Calculated properties

compound, space group, method, result
intermetallic ReIn, P6/mmm, HISS, conventional cell volume 120.4 Å³; number of atoms in the cell 6
SrIrGe3 (strontium iridium germanide), I4mm, r²SCAN, conventional cell volume 202.5 Å³; number of atoms in the cell 10; volume per atom 20.25 Å³
beta-mercury sulfide, F-43m, r²SCAN, unit cell volume 210.7 Å³; number of formula units Z 4; volume per atom 26.34 Å³
intermetallic Sc5ZrAl6, Immm, r²SCAN, unit-cell volume 458.6 Å³; number of formula units Z 2; volume per atom 19.11 Å³
CdSbTe2Cl, C2/m, r²SCAN, cell volume 640.3 Å³; number of atoms in the cell 20; volume per atom 32.01 Å³
Rb6UMo4O18 (rubidium uranium molybdenum oxide), C2/c, r²SCAN, cell volume (116 atoms) 2211 Å³
MoCo3, I4/mmm, GGA-PBEsol, unit cell volume (Z = 2) 89.83 Å³; volume per atom 11.23 Å³
LuIrF6 (lutetium iridium fluoride), R-3, r²SCAN, "cell volume V (hexagonal axes, Z = 3) 348.2 Å³"
Al2AsSb, Cm, MACE-MPA-0+D3(BJ) (machine-learned potential), cell volume 203.9 Å³; number of atoms in the cell 8
rhombohedral boron carbide, -, rVV10, cell volume V (hexagonal axes) 334.4 Å³; number of formula units Z 9
rock-salt InN, Fm-3m, SevenNet-0 (machine-learned potential), volume of the conventional unit cell (Z = 4) 104.6 Å³
intermetallic WMo2Cr, P4/mmm, PET-OMAD-S (machine-learned potential), volume of the unit cell 57.83 Å³; number of formula units Z 1